First-principles data

| crystal | symmetry | method | remark | result |
|---|---|---|---|---|
| delafossite CuLaO$_{2}$ | R$\bar{3}$m | DFT (PBE) | - | conventional cell volume (hexagonal axes, 12 atoms) 223.5 Å³; volume per atom 18.63 Å³ |
| hexagonal TlPtMgSi | P6$_{3}$mc | DFT (PBE) | - | unit cell volume 185.3 Å³; number of atoms in the cell 8 |
| triclinic tungstia | P1 | DFT (PBE) | - | cell volume (Z = 7) 457.5 Å³ |
| tetragonal Sn$_{2}$C | I$\bar{4}$m2 | r2SCAN meta-GGA | - | unit-cell volume 262.7 Å³; number of formula units Z 4; volume per atom 21.89 Å³ |
| hexagonal GaNaS$_{2}$ | P$\bar{6}$m2 | PBE+D3(BJ) | doubtful | unit cell volume 191.5 Å³; number of formula units Z 2 |
| orthorhombic Pt$_{3}$Rb$_{2}$Se$_{4}$ | Fmmm | DFT (PBE) | - | volume of the unit cell (Z = 4) 1053 Å³; volume per atom 29.25 Å³ |
| rhombohedral Cs$_{4}$AsI | R$\bar{3}$m | r2SCAN meta-GGA | - | volume of the unit cell (hexagonal axes) 1063 Å³; number of formula units Z 3 |
| tetragonal Cu$_{2}$Fe$_{4}$Ti$_{5}$Sc | I4/mmm | r2SCAN meta-GGA | - | unit-cell volume (Z = 2) 326.7 Å³; volume per atom 13.61 Å³ |
| L-antimony(III) oxide fluoride | - | DFT (PBE) | - | unit cell volume (Z = 4) 221.8 Å³ |
| Cr4Ge2O9Cl2 | P321 | r2SCAN+U+rVV10 | - | unit cell volume 257.0 Å³; number of formula units Z 1 |
| tetragonal ZrYSb | P4/nmm | PET-MAD-S 1.6 (machine-learned potential) | - | unit cell volume (6 atoms) 153.7 Å³ |
| orthorhombic CdK$_{2}$Br$_{3}$Cl | Immm | r2SCAN+rVV10 | - | cell volume (14 atoms) 456.7 Å³ |
| orthorhombic AgPdRhZr | Pmmm | OFR2 | - | cell volume (Z = 1) 63.94 Å³ |
| orthorhombic VTaP$_{2}$ | Imm2 | DFT (PBE) | - | volume of the conventional unit cell (Z = 2) 117.9 Å³ |
| tetragonal HgNaSbO$_{4}$ | I$\bar{4}$ | DFT (PBEsol) | - | volume of the unit cell 258.7 Å³; number of formula units Z 2; volume per atom 18.48 Å³ |
| SrRuN3 | P2/m | r2SCAN meta-GGA | - | unit cell volume 146.1 Å³; number of atoms in the cell 10 |
| orthorhombic VBiSe$_{4}$ | Cmmm | MACE-MPA-0 (machine-learned potential) | - | unit cell volume 323.4 Å³; number of formula units Z 2 |
| cubic PtScLiSi | F$\bar{4}$3m | DFT (PBEsol) | - | conventional cell volume 231.0 Å³; number of formula units Z 4; volume per atom 14.44 Å³ |
| BaRuF6 | R-3m | r2SCAN meta-GGA | - | cell volume V (hexagonal axes) 350.6 Å³; number of formula units Z 3; volume per atom 14.61 Å³ |
| GdPt2 | Fd-3m | HSE06+D3 | - | unit cell volume (Z = 8) 430.6 Å³ |
| monoclinic ordered Ca$_{2}$Pd$_{2}$Zn$_{0.5}$Hg$_{0.5}$ | C2/m | r2SCAN meta-GGA | - | cell volume V 437.4 Å³; number of atoms in the cell 20; volume per atom 21.87 Å³ |
| hexagonal WMg$_{2}$Se$_{5}$ | P$\bar{6}$m2 | r2SCAN+rVV10 | - | unit-cell volume 171.1 Å³; number of atoms in the cell 8; volume per atom 21.39 Å³ |
| orthorhombic MoTi$_{3}$CN$_{3}$ | Pmm2 | GFN1-xTB (tight binding) | - | unit cell volume (8 atoms) 74.87 Å³; volume per atom 9.359 Å³ |
| monoclinic InAgSiTe$_{4}$ | Pc | r2SCAN+rVV10 | - | unit cell volume (14 atoms) 443.8 Å³; volume per atom 31.70 Å³ |
| Ga6InAlN8 | P-42m, no. 111 | PET-OMAD-S (machine-learned potential) | - | volume of the conventional unit cell 187.7 Å³; number of formula units Z 1 |
| orthorhombic Ca$_{2}$OI$_{2}$ | Cmmm | DFT (PBE) | - | unit cell volume 284.6 Å³; number of formula units Z 2; volume per atom 28.46 Å³ |
| hexagonal ZnNi$_{2}$Fe$_{3}$Nd | P6$_{3}$/mmc | DFT (PBE) | - | volume of the unit cell 409.6 Å³; number of formula units Z 4 |
| beta-tungsten diphosphide | - | r2SCAN meta-GGA | - | cell volume V (Z = 4) 177.5 Å³ |
| cubic indium(II) telluride | Fm$\bar{3}$m | r2SCAN+SOC | - | unit-cell volume (8 atoms) 242.2 Å³; volume per atom 30.27 Å³ |
| trigonal Sn$_{3}$SiS$_{8}$ | P$\bar{3}$m1 | PBE+D3(BJ) | - | unit cell volume 255.6 Å³; number of formula units Z 1; volume per atom 21.30 Å³ |
| Ti3WRu2 | P4/mmm | PET-MAD-S 1.6 (machine-learned potential) | - | cell volume (Z = 1) 90.04 Å³; volume per atom 15.01 Å³ |
| InMnSn | P4/nmm | HSE12s | - | cell volume V 144.7 Å³; number of formula units Z 2; volume per atom 24.12 Å³ |